Calculated properties

| crystal | space group | system | theory | remark | result | experiment |
|---|---|---|---|---|---|---|
| αII-oxovanadium(V) phosphate | - | at 300 K | r²SCAN+rVV10 | - | phonon thermal conductivity (κ_ph) 10 W/(m K); lattice thermal conductivity κ_pure of isotopically pure material 10 W/(m K); lattice thermal conductivity of a polycrystal with 100 nm grains 6.8 W/(m K); lattice thermal diffusivity (D_lat) 4.2 mm²/s; C_V per unit volume 2.43 MJ/(m³ K); heat-capacity-weighted anharmonic linewidth (% of frequency) 1.4 | - |
| Ba2CaS3 | P-3m1 | - | LC-ωPBE | - | calculated band-gap energy 7.86 eV | - |
| monoclinic FeC2O4·2H2O | - | - | derived from the RPA on the spins' coupling (on r²SCAN+U's orbitals) | too small to rank the orders | E_FM − E_AFM for the lowest antiparallel configuration (RPA) 3.5 meV per magnetic atom | - |
| half-Heusler yttrium platinum antimonide | - | neutral missing Y atom (v(Y)), Y-rich | DFT-r2SCAN | - | formation energy before relaxation 4.68 eV | - |
| β-TaON | P21/c | holes | r²SCAN with spin–orbit coupling | - | S (900 K, doping 1e+18 cm⁻³) 836 uV/K; S (900 K, doping 1e+19 cm⁻³) 638 uV/K; S (900 K, doping 1e+20 cm⁻³) 440 uV/K; S (900 K, doping 1e+21 cm⁻³) 247 uV/K | - |
| TlAcI | P-3m1 | - | r²SCAN shifted to the HSE06 gap with spin–orbit coupling | - | calculated onset–gap separation (E_onset − E_gap) 0.27 eV; threshold energy for direct absorption of 10 per micrometer 1.33 eV; α at 589 nm (direct transitions only) 33 per μm; ideal solar conversion efficiency of a 0.5 micron thick PV cell without phonon-assisted absorption 11.7 % | - |
| IrCu4Ag | P3m1 | +2% uniaxial strain along [11-20] | DFT-r2SCAN | - | volume per atom 13.2 Å³/atom | - |
| Sr8AgBi5 | I-4 | - | r²SCAN+rVV10 | - | volume per atom 36.6 Å³/atom | - |
| Ba2MnSi2O7 | C2/c | - | r²SCAN+U | - | 5p orbital population per Ba atom (occupied states) 5.9; DOS-weighted average of E − E_VBM over occupied Ba 5p states -11.38 eV; 3d orbital population per Mn atom (occupied states) 5.2; DOS-weighted average of E − E_VBM over occupied Mn 3d states -1.86 eV; 3p orbital population per Si atom (occupied states) 0.9; DOS-weighted average of E − E_VBM over occupied Si 3p states -4.80 eV | - |
| Hf3SnO8 | P-43m | - | DFT-PBEsol | - | frequency of the lowest Γ-point optical mode (negative values denote imaginary frequencies) 113.1 cm⁻¹; orientationally averaged electronic relative permittivity ε_r,∞ 5.202; directionally averaged long-wavelength refractive index 2.281; refractive index difference n_e − n_o 0.000 | - |
| Zn4As2IBr | I-4 | +1.6% biaxial strain in the (100) plane | DFT-HSE06 | - | calculated band-gap energy 2.11 eV | - |
| C18H14F4I2N2S2 | P-1 | - | r²SCAN+rVV10 | - | stiffness coefficient c44 10.3 GPa; stiffness coefficient c55 4.1 GPa; stiffness coefficient c66 2.0 GPa; stiffness coefficient c14 -1.0 GPa; stiffness coefficient c15 -0.7 GPa; stiffness coefficient c16 -0.8 GPa | - |
| Y3PbC | Pm-3m | - | DFT-r2SCAN | metallic, and in good metals electrons carry most of the heat | bulk-to-shear modulus ratio 1.30; v_l 4.97 km/s; S-wave velocity V_S 3.06 km/s; mean sound velocity v_m 3.38 km/s; Debye temperature θ_D 350 K; minimum lattice thermal conductivity 0.75 W/(m K) | - |
| Sr4Zn | Pm-3m | on the lattice of Sr4Ag | DFT-HSE06 | doubtful | average DOS within approximately ±0.2 eV of the Fermi level 1.400 states/eV per atom | - |
| In2Te2Se | Cc | holes | r²SCAN with spin–orbit coupling | - | S (600 K, doping 1e+18 cm⁻³) 571 uV/K; S (600 K, doping 1e+19 cm⁻³) 376 uV/K; S (600 K, doping 1e+20 cm⁻³) 203 uV/K; S (600 K, doping 1e+21 cm⁻³) 75 uV/K | - |
| LaMgZn2Ga2 | P-3m1 | - | DFT-r2SCAN | - | reflectance (λ = 450 nm) 60 %; reflectance (λ = 550 nm) 57 %; reflectance (λ = 633 nm) 57 %; reflectance (λ = 650 nm) 56 % | - |
| Ca2InGe2 | P4/mbm | - | DFT-r2SCAN | - | avg. Bader charge (Ca) 1.35 e; avg. Bader charge (In) -0.32 e; avg. Bader charge (Ge) -1.19 e | - |
| Ba3Pt4In2Ga2 | P-3m1 | - | DFT-r2SCAN | - | electronic density of states N(E_F) with SO coupling 0.52 per eV per atom | - |
| Ca2PbS3 | P-3m1 | - | a fit to the RPA's screening (on r²SCAN's bands) | - | range-separation parameter 1.25 Å⁻¹ | - |
| Ga3NAsSb (010) | Imm2 | 5.9 Å film | DFT-r2SCAN | - | E_surf 0.53 J m⁻² | - |
| PbCd2S2Se | Cmc21 | - | rSCAN | - | calculated smallest direct gap 2.431 eV | - |
| YGe2 | Cmmm | - | DFT-r2SCAN | - | Δ_SC 0.24 meV; superconducting gap spread 54 %; London length λ_L 68 nm; coherence length ξ 350 nm; renormalized Sommerfeld coefficient γ_0(1 + λ_ep) 3.1 mJ/(K² mol of formula units); total DOS at the Fermi level (both spins) 0.27 per eV per atom | - |
| columbite manganese(II) niobate | - | - | DFT-r2SCAN | - | ρ 5.32 g/cm3; E_compound − E_competing phases -58 meV atom⁻¹; E_coh 6.44 eV/atom | density 5.28 g/cm³ (manganocolumbite) |
| Sr3Al2O6 | I4/mmm | holes | HSE06 with spin–orbit coupling | - | S (300 K, doping 1e+18 cm⁻³) 550 uV/K; S (300 K, doping 1e+19 cm⁻³) 352 uV/K; S (300 K, doping 1e+20 cm⁻³) 161 uV/K; S (300 K, doping 1e+21 cm⁻³) 47 uV/K | - |
| Er3InS6 | Pnnm | - | DFT-r2SCAN | - | volume per atom 20.8 Å³/atom | - |
| elemental silicon clathrate VIII | - | - | DFT-r2SCAN | - | largest electro-optic tensor element r_ij 0.76 pm/V; maximum electro-optic figure of merit n³r 27.3 pm/V; largest electro-optic n³r normalised to the permittivity along the field 2.50 pm/V; refractive index n 3.296 | Si (Fd-3m): refractive index 3.5 (at 1300 nm) |
| TlDy4In3Se8 | R-3m | H at an interstitial site (H(i)) | the study of a defect (r²SCAN+rVV10, against HSE06's band edges) | - | formation energy of the defect with the Fermi level at mid-gap, under growth conditions that favour it 1.02 eV; H⁺ interstitial formation energy at the valence band edge 2.09 eV | - |
| Sr2YGaTe5 | Cmc21 | - | r²SCAN+rVV10 | - | bulk-to-shear modulus ratio 1.81; v_l 3.37 km/s; S-wave velocity V_S 1.90 km/s; mean sound velocity v_m 2.11 km/s; Debye temperature θ_D 196 K; minimum lattice thermal conductivity 0.39 W/(m K) | - |
| ordered Hg0.75Zn0.25Te | I-42m | - | DFT-HSE06 | - | calculated minimum direct band gap 0.47 eV; calculated band-gap energy (incl. SOC) 0.16 eV | - |
| Ac2ScAlO6 | R-3 | - | DFT-r2SCAN | - | volume per atom 12.6 Å³/atom | - |
| HfPt2Cu | I4/mmm | - | DFT-r2SCAN | - | formation energy per atom -0.92 eV/atom | - |
| Cs2HgPu3O12 | C2/m | - | DFT-r2SCAN | - | electron effective mass m_e* at 20° from the (001) normal 6.2 m0; b-axis electron effective mass 10 m0 | - |